Calculations on monoclinic Ba$_{6}$SbI$_{5}$ (#12) with r2SCAN+rVV10 yield an occupation n_5p per I atom of 5.7 and an iodine 5p band centre (filled states only, Fermi level at zero) of -5.67 eV.

Calculations on the (10-11) surface of CsK2 (P63/mmc) (ending in Cs over Cs and K) with r2SCAN meta-GGA yield a work function of 2.02 eV.

With r2SCAN+rVV10, we obtain for Ba2BiFeSe5 (Pnma) a bulk modulus K of 34 GPa.

With r2SCAN meta-GGA, we obtain for tetragonal TaVMo$_{6}$ (#123) a Fermi-level density of states of 0.48 per eV per atom.

With r2SCAN with HSE06 band edges, we obtain for an Al-on-Si substitution in 27R-silicon carbide (#160) (under growth conditions most conducive to the defect, on the 3a site at (0, 0, 0.44)) (remark: further charges may be stable) a defect formation energy at the valence band maximum (q = -1) of 2.16 eV.

With r2SCAN meta-GGA, we obtain for monoclinic V$_{8}$Cr$_{2}$Co (#12) a shortest V–Cr bond length of 2.48 Å, a V–V nearest-neighbor distance of 2.50 Å and a shortest V–Co bond length of 2.52 Å.

With r2SCAN meta-GGA, we obtain for monoclinic Ca$_{11}$Fe$_{2}$N$_{10}$ (#8) (T/K = 600) an a-axis phonon thermal conductivity κ$_{ph}$ of 2.3 W/m·K, a b-axis lattice thermal conductivity of 1.6 W/m·K and a lattice thermal conductivity κ$_{l}$ in the c direction of 1.3 W/m·K.

With r2SCAN+rVV10, we obtain for orthorhombic RbPa$_{2}$Se$_{5}$ (#71) a V/N of 28.6 A^3/atom.

Calculations on cubic Rb$_{3}$BiO$_{3}$ (#198) with r2SCAN meta-GGA (remark: signs depend on the cell's orientation) yield an electro-optic coefficient r$_{41}$ of -0.08 pm/V.

Calculations on wurtzite-derived magnesium germanium nitride with r2SCAN meta-GGA yield a maximum polar LO phonon wavenumber of 834 cm-1.

Calculations on monoclinic Mg$_{2}$SnZnO$_{4}$ (#10) (at 8 GPa) with SCAN yield an electron band mass of 0.43 m₀.

With r2SCAN+rVV10, we obtain for Rb2AuVS4 (Fddd) a formation enthalpy of -1.06 eV/atom.

With r2SCAN meta-GGA, we obtain for rhombohedral CaIrF$_{6}$ (#148) a phonon cutoff frequency of 645 cm-1, a highest zone-centre LO frequency of 645 cm-1, a DOS-weighted average phonon frequency ω$_{av}$ of 266 cm-1, a Debye temperature from the mean lattice vibrational frequency of 509 K, a max. phononic bandgap width of 71 cm-1 and a zero-point energy of 49.4 meV per atom.

With r2SCAN+rVV10, we obtain for monoclinic Bi$_{4}$La$_{2}$ScY (P2/m, no. 10) an electric field gradient V$_{zz}$ at Y of -0.28 ×10²¹ V/m², a η of the EFG at Y of 0.47, an electric field gradient V$_{zz}$ at Sc of 0.09 ×10²¹ V/m², a η of the EFG at Sc of 0.99, an absolute value of eQV_zz/h at the scandium nucleus of 0.480 MHz and a highest-frequency Sc NQR line of 0.092 MHz.

Calculations on rhombohedral NiMnS$_{3}$ (#148) with HSE06 hybrid DFT yield a calculated band-gap energy of 0.27 eV.

With r2SCAN+rVV10, we obtain for the (010) face of orthorhombic C$_{2}$H$_{2}$AgClN$_{2}$S$_{2}$ (#19) (H-terminated, with S, N and C beneath, from the bulk band edges) a valence band maximum below the vacuum level of 5.61 eV.

With r2SCAN+D3(BJ), we obtain for trigonal Sn$_{3}$PtS$_{6}$Se$_{2}$ (#156) an electron band mass of 0.53 m₀.

Calculations on L12 FePd$_{3}$ (#221) (at 7.5 GPa) with MEAM (force field) yield a wavenumber of the lowest-lying optical phonon at the Brillouin zone centre (negative if imaginary) of 135.2 cm-1.

With r2SCAN meta-GGA, we obtain for LiCuF4 (P21/c) a distance to the convex hull of 56 meV per atom, a cohesive energy of 3.63 eV/atom and a D$_{calc}$ of 3.69 g/cm³.

Calculations on rhombohedral CaPt$_{6}$Al$_{12}$ (#166) with r2SCAN meta-GGA yield a ratio of absorption cross-section to particle volume for a small sphere suspended in water at wavelengths of 400 to 700 nm of 10 μm²/μm³ and a ratio of absorption cross-section to particle volume for a small sphere suspended in water at wavelengths of 700 to 1350 nm of 3.3 μm²/μm³.

With SevenNet-l3i5 (machine-learned potential), we obtain for Li5GaO4 (P2/m) a bulk modulus K of 97 GPa.

Calculations on triclinic Na$_{6}$(AsF$_{6}$)F$_{6}$ (#2) with r2SCAN meta-GGA yield a formation enthalpy of -2.59 eV/atom.

With HSE06 hybrid DFT, we obtain for monoclinic Sn$_{5}$S$_{6}$ (#12) a calculated band-gap energy of 0.00 eV.

Calculations on hexagonal VCrIr$_{3}$Mn$_{3}$ (#187) (+1% [11-20] uniaxial strain) with r2SCAN meta-GGA yield a wavenumber of the lowest-lying optical phonon at the Brillouin zone centre (negative if imaginary) of -61.88 cm-1.